Simulation summary

TlBi2O6 (space group P42/mnm)
functional: DFT-r2SCAN
formation energy from the elements: -0.92 eV/atom

AlLi<sub>3</sub>F<sub>6</sub> (space group Pna2<sub>1</sub>), substitutional Mg impurity at the Al site
functional: r2SCAN with HSE06 band edges
remark: further charges may be stable
emission FWHM at 300 K for electron capture in charge state 0: 0.92 eV

ZnCu<sub>2</sub>SiS<sub>2</sub>Te<sub>2</sub> (space group C2), substitutional Se impurity at the S site, substituted fraction x = 1/8
functional: DFT-PBEsol
ΔE<sub>sub</sub>: 0.37 eV

Mn<sub>12</sub>Tb<sub>2</sub>P<sub>7</sub> (space group P-6)
functional: DFT-r2SCAN
M<sub>tot</sub> (excl. 4f): 0.00 μB per formula unit